Ba4MgZn3Ge4 [Imm2] by HSEsol (remark: doubtful: it includes the strain energy of another functional's geometry) -> excess enthalpy over a mechanical mixture of P63/mmc BaZnGe and P63/mmc BaMgGe 12.19 meV per atom